| Compound | Symmetry | Method | Result |
|---|---|---|---|
| MgBeSnPbP4 | Ama2 | DFT-PBEsol | cell volume 723.6 Å³; number of atoms in the cell 32 |
| BiIn2Sb3Te9 | Cm | r²SCAN+D3(BJ) | unit cell volume 980.4 Å³; number of atoms in the cell 30 |
| LaZnAl2Ge | Fmm2 | PET-OMAD-S (machine-learned potential) | conventional cell volume 387.2 Å³; number of formula units Z 4; volume per atom 19.36 Å³ |
| Cu7AgS4 | Cm | r²SCAN+D3(BJ) | cell volume V 354.2 Å³; number of formula units Z 2 |
| HfMnC | P-62m | PET-OMat-S (machine-learned potential) | unit cell volume 101.2 Å³; number of atoms in the cell 9 |
| Cu4MgSn | C2/m | DFT-PBEsol | unit cell volume 170.4 Å³; number of atoms in the cell 12; volume per atom 14.20 Å³ |
| In2NP | P-4m2 | DFT-r2SCAN | conventional cell volume (Z = 1) 81.00 Å³ |
| Hf5SnN8 | F-43m | PET-OMAD-S (machine-learned potential) | volume of the unit cell 728.8 Å³; number of formula units Z 4 |